Calculations on NpY2Li3Te6 (C2/m) with r2SCAN+rVV10 yield an effective density of valence states at 300 K of 9.3e+18 per cm³, a distance to the next valence band of its spin of 0.22 eV and a distance to the valence top of the other spin of 0.60 eV.
With DFT-r2SCAN, we obtain for TaP2O7 (Pa-3) an effective density of valence states at 300 K of 1e+21 per cm³ and a distance to the next valence band of its spin of 0.00 eV.
With r2SCAN+U, we obtain for W2CoLa2Ba2O12 (R-3m) an effective density of valence states at 300 K of 3.8e+20 per cm³, a distance to the next valence band of its spin of 0.13 eV and a distance to the valence top of the other spin of 0.33 eV.
Calculations on K4Mg3MnF12 (Im-3m) with r2SCAN+U yield an effective density of valence states at 300 K of 3.1e+21 per cm³, a distance to the next valence band of its spin of 0.00 eV and a distance to the valence top of the other spin of 2.81 eV.
Calculations on Sb5P6O24 (P1) with DFT-r2SCAN yield an effective density of valence states at 300 K of 7.4e+20 per cm³, a distance to the next valence band of its spin of 0.85 eV and a distance to the valence top of the other spin of 0.91 eV.
With r2SCAN+U, we obtain for Ni3CuK4F12 (Im-3m) an effective density of valence states at 300 K of 5e+20 per cm³, a distance to the next valence band of its spin of 1.06 eV and a distance to the valence top of the other spin of 0.46 eV.